{"compound": "Ti3AlN", "space_group": "C2/m, monoclinic", "method": "r²SCAN", "ħω_p (intraband, unscreened) [eV]": 2.01, "minimum Drude plasma frequency over polarization directions [eV]": 1.75, "ħω of the lowest plasmon [eV]": 15.41, "solar-weighted absorptance of an optically thick sample [%]": 44, "luminous transmittance of a 10 nm thick film [%]": 24, "hyperbolic bandwidth [eV]": 0.00}
{"compound": "TaNi2Au", "space_group": "I-4m2, tetragonal", "method": "r²SCAN", "ħω_p (intraband, unscreened) [eV]": 3.67, "minimum Drude plasma frequency over polarization directions [eV]": 2.10, "ħω of the lowest plasmon [eV]": 13.58, "solar-weighted absorptance of an optically thick sample [%]": 46, "luminous transmittance of a 10 nm thick film [%]": 14, "hyperbolic bandwidth [eV]": 0.00}
{"compound": "LaAg2", "space_group": "Cmcm, orthorhombic", "method": "r²SCAN", "ħω_p (intraband, unscreened) [eV]": 4.23, "minimum Drude plasma frequency over polarization directions [eV]": 3.69, "ħω of the lowest plasmon [eV]": 10.31, "−ε1/ε2 at 633 nm": 0.35, "solar-weighted absorptance of an optically thick sample [%]": 40, "luminous transmittance of a 10 nm thick film [%]": 27}
{"compound": "Sr2Au4In3Bi", "space_group": "P-4m2, tetragonal", "method": "r²SCAN", "ħω_p (intraband, unscreened) [eV]": 4.49, "minimum Drude plasma frequency over polarization directions [eV]": 2.78, "ħω of the lowest plasmon [eV]": 10.63, "−ε1/ε2 at 633 nm": 0.76, "solar-weighted absorptance of an optically thick sample [%]": 32, "luminous transmittance of a 10 nm thick film [%]": 36}
{"compound": "ZrRh2Pt", "space_group": "P4/mmm, tetragonal", "method": "r²SCAN", "ħω_p (intraband, unscreened) [eV]": 5.62, "ħω of the lowest plasmon [eV]": 12.45, "solar-weighted absorptance of an optically thick sample [%]": 41, "luminous transmittance of a 10 nm thick film [%]": 19, "hyperbolic bandwidth [eV]": 0.00, "average interband ε₂ between 800 and 2500 nm": 31}
{"compound": "ErPdCu4", "space_group": "F-43m, cubic", "method": "r²SCAN", "ħω_p (intraband, unscreened) [eV]": 4.87, "ħω of the lowest plasmon [eV]": 9.54, "−ε1/ε2 at 633 nm": 0.15, "solar-weighted absorptance of an optically thick sample [%]": 36, "luminous transmittance of a 10 nm thick film [%]": 30, "average interband ε₂ between 800 and 2500 nm": 41}
{"compound": "Co4AlSe8", "space_group": "F-43m", "method": "r²SCAN", "ħω_p (intraband, unscreened) [eV]": 1.29, "ħω of the lowest plasmon [eV]": 20.42, "solar-weighted absorptance of an optically thick sample [%]": 59, "luminous transmittance of a 10 nm thick film [%]": 36, "average interband ε₂ between 800 and 2500 nm": 13}
{"compound": "YPdGa5", "space_group": "P4/mmm", "method": "r²SCAN", "ħω_p (intraband, unscreened) [eV]": 6.15, "minimum Drude plasma frequency over polarization directions [eV]": 4.42, "ħω of the lowest plasmon [eV]": 14.09, "−ε1/ε2 at 633 nm": 0.02, "solar-weighted absorptance of an optically thick sample [%]": 33, "luminous transmittance of a 10 nm thick film [%]": 15}
{"compound": "Sr2PdZn3", "space_group": "Pmm2, orthorhombic", "method": "r²SCAN", "ħω_p (intraband, unscreened) [eV]": 5.20, "minimum Drude plasma frequency over polarization directions [eV]": 4.48, "ħω of the lowest plasmon [eV]": 6.83, "−ε1/ε2 at 633 nm": 1.3, "solar-weighted absorptance of an optically thick sample [%]": 30}
{"compound": "Ca2Zn5Al3", "space_group": "Ibam, orthorhombic", "method": "r²SCAN", "ħω_p (intraband, unscreened) [eV]": 5.75, "minimum Drude plasma frequency over polarization directions [eV]": 5.52, "ħω of the lowest plasmon [eV]": 12.78, "−ε1/ε2 at 633 nm": 0.35, "solar-weighted absorptance of an optically thick sample [%]": 33, "luminous transmittance of a 10 nm thick film [%]": 29}
{"compound": "fcc scandium", "method": "r²SCAN", "ħω_p (intraband, unscreened) [eV]": 3.65, "ħω of the lowest plasmon [eV]": 5.30, "−ε1/ε2 at 633 nm": 0.13, "solar-weighted absorptance of an optically thick sample [%]": 47, "luminous transmittance of a 10 nm thick film [%]": 40, "average interband ε₂ between 800 and 2500 nm": 26}
{"compound": "LaPtAg", "space_group": "Pmma", "method": "r²SCAN", "ħω_p (intraband, unscreened) [eV]": 4.05, "minimum Drude plasma frequency over polarization directions [eV]": 3.39, "ħω of the lowest plasmon [eV]": 11.07, "solar-weighted absorptance of an optically thick sample [%]": 46, "luminous transmittance of a 10 nm thick film [%]": 32, "hyperbolic bandwidth [eV]": 0.00}